Crystal  Symmetry  Case  Method  Result
tetragonal Ti2NbNi  No. 123  -  HSE06  lowest optical phonon frequency at Γ (imaginary shown as negative) 136.3 cm^-1
film of K(110) on B-terminated ScB2(11−21)  -  -  r2SCAN+rVV10  interfacial cleavage energy 1.28 J/m^2; W_ad (capped at 2γ_metal) 0.26 J/m^2; wetting angle θ 0 °; interlayer distance at the interface 1.94 Å
orthorhombic K2NaGaAs2  No. 72  -  r2SCAN and r2SCAN+rVV10  low-frequency dielectric constant 11.5
hexagonal Rb2AuCuTe2  No. 187  -  PBEsol  volume 31.8 Å³/atom
trigonal Sr2CaO3  No. 164  oxygen self-interstitial (O_i), under the most favorable growth conditions for the defect  r2SCAN with HSE06 band edges  defect formation energy at the valence band maximum (q = +1) 1.32 eV; defect formation energy at the valence band maximum (q = 0) 1.87 eV; defect formation energy at the valence band maximum (q = -1) 5.19 eV; defect formation energy at the valence band maximum (q = -2) 7.96 eV
tetragonal CoPt2Ni9  No. 123  -  TM  magnetic moment per atom 0.70 μB/atom
Ba2Zn4GaAl3  P-4m2  -  r2SCAN  K_0 52 GPa
monoclinic Ca3Ge2As4(10-1) surface  No. 14  Ge-terminated, with Ge and CaAs2 beneath, from the bulk band edges  HSE06  conduction band minimum below the vacuum level 3.16 eV